Computed values

Formula, Space group, Case, Method, Remark, Result
melt-quenched amorphous 75Al2O3-25P2O5 (mol%), -, -, r2SCAN+rVV10, a learned potential made the glass; this method failed its lab check; its conductivities tend to be low, harmonic (Allen-Feldman) thermal conductivity at 100 K 0.474 W/mK; harmonic (Allen-Feldman) thermal conductivity at 150 K 0.709 W/mK; harmonic (Allen-Feldman) thermal conductivity at 200 K 0.887 W/mK; harmonic (Allen-Feldman) thermal conductivity at 250 K 1.02 W/mK; harmonic (Allen-Feldman) thermal conductivity at 400 K 1.24 W/mK; harmonic (Allen-Feldman) thermal conductivity at 500 K 1.32 W/mK
LiScP2O7, P21, holes, HSE06 with spin–orbit coupling, "The holes are so heavy that they may hop rather than move in bands, which the calculation assumes", "S (300 K, doping 1e+18 cm⁻³) 785 μV/K; S (300 K, doping 1e+19 cm⁻³) 586 μV/K; S (300 K, doping 1e+20 cm⁻³) 388 μV/K; S (300 K, doping 1e+21 cm⁻³) 190 μV/K"
monoclinic Cu2HgGeSe2S2, C2, N_Se, r2SCAN with HSE06 band edges, -, acceptor ionization energy (-/0) 0.02 eV; charge-state transition level (-/0) under the CBM 0.74 eV
trigonal Ba3Fe2NbO9, P-3m1, at T = 300 K, r2SCAN+U, -, median mean free path of heat carriers 13 nm; median heat-carrier speed 3.2 km s⁻¹; median phonon lifetime (heat-carrying modes) 4.3 ps
cubic Tl2B12H12, Fm-3, at T = 300 K, r²SCAN, -, constant-volume volumetric heat capacity ρc_v 1.36 MJ/(m³ K); heat-capacity-weighted anharmonic phonon linewidth as a percentage of frequency 4.7
cubic NbCo4Ni, F-43m, -, r²SCAN, -, logarithmic volume derivative of the magnetic moment 1.21; hydrostatic bulk modulus 201 GPa
hexagonal AuAlS2, P63/mmc, at T = 600 K, r²SCAN, -, ω at 50% κ_ph accumulation (100 nm grains) 96 cm-1; ω at 90% κ_ph accumulation (100 nm grains) 239 cm-1
tetragonal CaRh2Ga2, P4/nmm, -, r²SCAN, -, unscreened intraband plasma energy 3.81 eV; smallest principal Drude plasma energy ħω_p 2.83 eV; lowest plasmon energy 13.20 eV; −Re(ε)/Im(ε) at a wavelength of 633 nm 0.49; solar absorptance α_s (opaque) 36 %; luminous transmittance of a 10 nm thick film 28 %
GeS, P21/m, Al on Ge's site, r2SCAN+rVV10 with HSE06 band edges, "The perfect crystal gains by a distortion that a defect or a carrier set off in another calculation, so it is probably unstable at 0 K, and these numbers are for the undistorted form", unpaired electron count at charge +1 0.00; unpaired electron count at charge 0 1; unpaired electron count at charge -1 0.00
orthorhombic CaZnSb2, Pnma, -, r2SCAN+rVV10, -, 3d orbital population per Zn atom (occupied states) 10; band center ε_3d − E_F of occupied Zn states -8.03 eV; 5s orbital population per Sb atom (occupied states) 1.8; band center ε_5s − E_F of occupied Sb states -9.46 eV; 5p orbital population per Sb atom (occupied states) 4.2; band center ε_5p − E_F of occupied Sb states -2.87 eV
orthorhombic MgInCl3, Pnma, -, r2SCAN+rVV10, -, energy above the convex hull 0.0 meV atom⁻¹; E_coh per atom 3.42 eV per atom; crystal density 3.37 g/cm3
beta-Ga2O3, C2/m, Ca on Ga's site next to Hf on Ga's site, PBE0, -, charge-state transition level (0/+) referenced to the VBM 0.88 eV
orthorhombic La3Ni2Cu2Si4, Immm, -, r²SCAN, -, volume 18.9 A^3/atom
cubic TaCo2, Fd-3m, -, HSE06, -, electronic DOS in a window of about ±0.2 eV centered on the Fermi energy 0.833 states/eV per atom; electron spin polarization in an energy window around E_F 11.37 %; largest on-site spin moment 1.516 μ_B
zinc blende Ge0.5Si0.5, -, Co_Ge, r2SCAN with HSE06 band edges, -, ZPL position for electron capture by a center of charge 0 0.65 eV; reorganization energy for electron capture by the q = 0 defect 0.29 eV; mean phonon energy ħω for electron capture at q = 0 27 meV; lower-bound Huang-Rhys factor for capture of an electron by the defect with charge 0 10.8; classical energy barrier to non-radiative electron capture by the defect in charge state 0 0.11 eV; PL band maximum ħω_max for radiative capture of a CBM electron in charge state 0 0.36 eV
Mg2Au2Al, C2/m, -, HSE06, -, electronic DOS in a window of about ±0.4 eV centered on the Fermi energy 0.252 states/eV per atom; max. Γ phonon freq. (computed cell) 353.1 cm-1
orthorhombic Cr5Fe, Cmmm, -, MEAM (force field), -, volume 11.9 A^3/atom
monoclinic Sc4ZnGa, P21/m, -, r²SCAN, -, average atomic basin volume of scandium from Bader analysis 13.9 Å^3; average atomic basin volume of zinc from Bader analysis 33.1 Å^3; average atomic basin volume of gallium from Bader analysis 34.2 Å^3
hexagonal Pr2CuGa3, P6/mmm, (10-11) surface plane, r²SCAN, -, electron work function 2.93 eV
orthorhombic CaAg5Ga2, Immm, -, r²SCAN, -, unscreened intraband plasma energy 5.61 eV; smallest principal Drude plasma energy ħω_p 5.25 eV; lowest plasmon energy 7.91 eV; −Re(ε)/Im(ε) at a wavelength of 633 nm 1.4; solar absorptance α_s (opaque) 26 %; luminous transmittance of a 10 nm thick film 38 %
tetragonal Hf4CuGa, P4/mcc, "neutral Va_Cu, 24-atom simulation cell", r²SCAN, -, electronic DOS in a window of about ±0.4 eV centered on the Fermi energy 0.983 states/eV per atom
monoclinic SbB3O6, C2, at T = 600 K, r²SCAN, -, median group velocity v_g of the heat carriers in the most thermally resistive direction 1.9 km s⁻¹
Ag2NiVS4, P-42m, -, r²SCAN, -, Pugh ratio (K/G) 2.49; longitudinal speed of sound 3.50 km s⁻¹; transverse sound velocity 1.79 km s⁻¹; average speed of sound 2.01 km s⁻¹; θ_D 208 K; amorphous limit of the lattice thermal conductivity 0.48 W/mK
orthorhombic CuAu14Ga, Amm2, -, r²SCAN, -, 4p orbital population per Ga atom (occupied states) 2.5; band center ε_4p − E_F of occupied Ga states -4.42 eV
triclinic Tl2Hg2NiCl8, P-1, -, r2SCAN+U+rVV10, -, average atomic basin volume of thallium from Bader analysis 28.8 Å^3; average atomic basin volume of mercury from Bader analysis 22.4 Å^3; average atomic basin volume of nickel from Bader analysis 11.8 Å^3; average atomic basin volume of chlorine from Bader analysis 28.0 Å^3
triclinic CdCoP2O7, P1, -, r2SCAN+U, -, V_zz at the Cd nucleus 13.3 ×10²¹ V/m²; electric field gradient asymmetry η at the cadmium nucleus 0.25; V_zz at the Co nucleus 7.98 ×10²¹ V/m²; electric field gradient asymmetry η at the cobalt nucleus 0.91; Co NQCC (absolute value) 81.1 MHz; max. NQR freq. (Co) 15.8 MHz
Ca3MgCu3, Cmcm, -, r²SCAN, -, K_0 42 GPa
tetragonal CaHgF4, P4/mmm, -, r²SCAN, -, "lattice thermal conductivity at room temperature, averaged over x, y and z 3.330 W/mK; κ_lat ⊥ c at room temperature 3.506 W/mK; lattice thermal conductivity κ_L along c at room temperature 2.978 W/mK; average κ_L at room temperature (isotopically pure) 3.334 W/mK"
NaMnScF6, P42nm, -, HSE06, -, magnitude of the largest Mn magnetic moment within atomic spheres 4.28 μ_B
orthorhombic BaBi(SeO3)2Cl, Cmc21, -, r²SCAN, signs depend on the cell's orientation, electronic contribution to the Pockels coefficient r33 -1.76 pm/V; electronic contribution to the Pockels coefficient r51 0.39 pm/V; electronic contribution to the Pockels coefficient r42 0.51 pm/V; electronic contribution to the Pockels coefficient r23 0.52 pm/V; electronic contribution to the Pockels coefficient r13 0.35 pm/V
monoclinic Na2MnFeO4, P2/m, -, r2SCAN+U, -, "conduction-band density-of-states effective mass 1.9 mₑ; CB effective density of states at room temperature 6.5e+19 cm^-3; ΔE to next CB (same spin) 0.38 eV; hole effective mass m_h* 1.5 mₑ; m*_DOS,h 2.7 mₑ; effective density of states at the valence band edge at room temperature 1.1e+20 cm^-3"
monoclinic BiSbSTe2, Cm, "under uniaxial strain of +2% in the [010] direction, other dimensions fixed", PET-OMAD-S+D3(BJ) (machine-learned potential), -, "total energy per atom referenced to zero strain 2.713 meV atom⁻¹; uniaxial stress (+ tensile, − compressive) 1.530 GPa"